Cs3GeF7 in P4/mbm, #127 / r2SCAN meta-GGA / averaged Cs self-IFC: 34 N/m / averaged Ge self-IFC: 607 N/m / averaged F self-IFC: 125 N/m